First-principles data

We ran r2SCAN on Zn2Ga2Bi (I4/mmm) and found that its electronic DOS at the Fermi energy is 0.33 per eV per atom.

When Ag<sub>2</sub>PbBr<sub>4</sub> (C2/m, monoclinic) (-0.75% biaxial strain in the (010) plane) is calculated with GFN1-xTB (tight binding) (remark: doubtful: it relaxed to a cell whose proportions differ from the given one's by over 8%), the lowest zone-center optical phonon frequency (negative if imaginary) is 28.83 cm⁻¹.